DFT results

Ga4P3As in I-42m by PBEsol → unit cell volume 331.0 Å³, number of formula units Z 2, volume per atom 20.69 Å³
orthorhombic AgC₄N₃ in Ima2 by r2SCAN → cell volume V (32 atoms) 499.8 Å³
tetragonal LiAu₈ in I4/mmm by r2SCAN → volume of the unit cell 306.6 Å³, number of atoms in the cell 18, volume per atom 17.03 Å³
monoclinic InCu₂ScO₄ in C2/m by MACE-MPA-0 (machine-learned potential) → unit cell volume (16 atoms) 220.0 Å³, volume per atom 13.75 Å³
Mn3TiNb2P6 in P-31m by SevenNet-0 (machine-learned potential) → unit cell volume 177.5 Å³, number of formula units Z 1
tetragonal GaAgGeS₄ in I4̄ by PBEsol → unit cell volume 306.9 Å³, number of formula units Z 2
rhombohedral Ni₁₇Gd₂ in R3̄m by r2SCAN → unit cell volume (hexagonal axes, 57 atoms) 702.2 Å³
cubic FeNi in Pm3̄m by LDA → unit cell volume (Z = 1) 21.21 Å³
tetragonal GaZnTi₂ in P4/mmm by LDA → volume of the conventional unit cell 57.83 Å³, number of atoms in the cell 4
cubic Zn₈TeSe₇ in F4̄3m by r2SCAN → conventional cell volume 1501 Å³, number of formula units Z 4, volume per atom 23.45 Å³
tetragonal AlCuHf₂ in P4/mmm by r2SCAN → volume of the conventional unit cell 69.96 Å³, number of atoms in the cell 4, volume per atom 17.49 Å³
WSi in P213 by LAK → unit-cell volume 116.9 Å³, number of atoms in the cell 8
rhombohedral SbAs in R3̄m by r²SCAN+D4 → unit cell volume (hexagonal axes) 339.6 Å³, number of formula units Z 6, volume per atom 28.30 Å³
orthorhombic SnZn₅Ca₃Li₃ in Imm2 by PBEsol → unit cell volume 487.4 Å³, number of atoms in the cell 24
cubic KB₆ in Pm3̄m by r2SCAN → volume of the unit cell (7 atoms) 74.83 Å³
rhombohedral YCaSbS in R3m by PET-OMAD-S (machine-learned potential) → cell volume V (hexagonal axes, 12 atoms) 307.4 Å³, volume per atom 25.62 Å³